{"compound": "Ge4Ir3PdY2", "space_group": "P-4m2, #115", "method": "r2SCAN", "interband ε2 (0.5 eV)": 49, "interband ε2 (0.75 eV)": 55, "interband ε2 (1 eV)": 44, "interband ε2 (1.25 eV)": 36, "interband ε2 (1.5 eV)": 24, "interband ε2 (2 eV)": 12}
{"compound": "AgAlCuMg", "space_group": "F-43m, #216", "method": "r2SCAN", "interband ε2 (3 eV)": 11, "interband ε2 (5 eV)": 3.5}
{"compound": "AlGeLa", "space_group": "P63/mmc, #194", "method": "r2SCAN", "interband ε2 (0.5 eV)": 65, "interband ε2 (0.75 eV)": 40, "interband ε2 (1 eV)": 30, "interband ε2 (1.25 eV)": 28, "interband ε2 (1.5 eV)": 30, "interband ε2 (2 eV)": 12}
{"compound": "In2IrPd", "space_group": "P4/mmm, #123", "method": "r2SCAN", "interband ε2 (3 eV)": 11, "interband ε2 (5 eV)": 9.9}